NbV2 [#227] by DFT (PBEsol) => volume of the conventional unit cell 353.5 Å³, number of atoms in the cell 24, volume per atom 14.73 Å³
Y5Co5In [#63] by r2SCAN meta-GGA => unit-cell volume (Z = 4) 904.2 Å³
Mo6SbSe8 [#148] by PET-OMAD-S (machine-learned potential) => unit cell volume (hexagonal axes) 900.9 Å³, number of formula units Z 3
BeGa2Te4 [#82] by r²SCAN+rVV10 => cell volume V (Z = 2) 396.5 Å³
rutile vanadium dioxide by SevenNet-l3i5 (machine-learned potential) => unit-cell volume 61.86 Å³, number of formula units Z 2
SrCoGaO6 [#163] by PET-OMat-S (machine-learned potential) => unit cell volume (Z = 2) 239.8 Å³
GeSi7 [#25] by DFT (PBEsol) => conventional cell volume 162.6 Å³, number of formula units Z 1, volume per atom 20.33 Å³
CdZnSSe [#156] by CHGNet 0.3.0+D3(BJ) (machine-learned potential) => cell volume V (4 atoms) 95.58 Å³, volume per atom 23.89 Å³
MgNiSb [#129] by DFT (PBEsol) => unit-cell volume (6 atoms) 108.2 Å³
calcium metavanadate [#12] by DFT (PBEsol) (remark: doubtful) => cell volume V (18 atoms) 268.4 Å³, volume per atom 14.91 Å³
Rb2Ag2TiSe4 [#21] by PET-MAD-S 1.6+D3(BJ) (machine-learned potential) => cell volume 505.2 Å³, number of atoms in the cell 18
HfSi2N4 [#9] by DFT (PBEsol) => cell volume 296.5 Å³, number of atoms in the cell 28, volume per atom 10.59 Å³
Hg3(AsO4)Cl [#198] by r2SCAN meta-GGA => unit cell volume 606.2 Å³, number of formula units Z 4
double perovskite Ca2LuSbO6 by r2SCAN meta-GGA => conventional cell volume (20 atoms) 255.8 Å³
trimanganese tetraoxide [#43] by PET-OMat-S (machine-learned potential) (remark: doubtful) => unit cell volume (56 atoms) 669.3 Å³
Mn6RhAl3 [#166] by r2SCAN meta-GGA => volume of the unit cell (hexagonal axes) 425.7 Å³, number of formula units Z 3
Bi2S2Se [#12] by HSE06+D3(BJ) => unit cell volume (10 atoms) 256.4 Å³
BaTiN2 [P4/nmm] by PET-OMAD-S (machine-learned potential) => unit cell volume (8 atoms) 125.0 Å³, volume per atom 15.63 Å³
UZr3C4 [#139] by r2SCAN meta-GGA => unit-cell volume 218.6 Å³, number of formula units Z 2
NbTiC2 [#123] by DFT (PBEsol) => volume of the unit cell (Z = 1) 41.99 Å³
SnGe7Si4 [#1] by DFT (PBEsol) (remark: doubtful: it relaxed to a cell whose proportions differ from the given one's by over 8%) => conventional cell volume 271.6 Å³, number of formula units Z 1
Pd4Au3Ag2Cd3 [#164] by PET-OMat-S (machine-learned potential) => volume of the unit cell 211.2 Å³, number of formula units Z 1
Ru2MoCrN4 [#187] by DFT (PBEsol) => unit cell volume 73.70 Å³, number of atoms in the cell 8, volume per atom 9.213 Å³
epsilon-HfH2 [I4/mmm] by DFT-LDA => volume of the conventional unit cell 49.82 Å³, number of atoms in the cell 6, volume per atom 8.304 Å³
CsCl-type GdRh by DFT (PBE) => volume of the conventional unit cell (2 atoms) 41.58 Å³
LiMnAsO4 [Cmcm] by r²SCAN+U => unit cell volume (Z = 4) 316.4 Å³
dinickel boride [#140] by DFT (PBE) => volume of the conventional unit cell 105.6 Å³, number of formula units Z 4
In2TeSe [#160] by PET-OMAD-S+D3(BJ) (machine-learned potential) => unit-cell volume (hexagonal axes) 360.3 Å³, number of atoms in the cell 12
PtNi2 [#139] by DFT (PBE) => unit-cell volume 75.88 Å³, number of atoms in the cell 6
ZnBeSeS [#160] by r²SCAN+rVV10 => volume of the conventional unit cell (hexagonal axes, Z = 3) 218.4 Å³
Ag2ClF2 [#70] by DFT (PBEsol) => unit cell volume 658.1 Å³, number of atoms in the cell 40
Cd5SeTe4 [#160] by r2SCAN meta-GGA => unit cell volume (hexagonal axes) 1018 Å³, number of formula units Z 3